Computed values

Task: estimate the DFT (LDA) result for InAl2PAs2 (space group I-4m2).
Answer: volume of the conventional unit cell (Z = 2) 276.4 Å³